Computed values

| Formula | Symmetry | Method | Result |
|---|---|---|---|
| Cl2 Lu1 S2 Sc1 | Pmm2 | r2SCAN+rVV10 | conventional cell volume (Z = 1) 144.5 Å³; volume per atom 24.08 Å³ |
| Heusler Cu2ZrAl | Fm-3m | DFT (r2SCAN) | conventional cell volume 238.7 Å³; number of formula units Z 4 |